First-principles data

crystal; space group; theory; net moment [μB per atom]
intermetallic Fe3Pt2Ga; Cmmm, no. 65; r²SCAN+rVV10; 1.55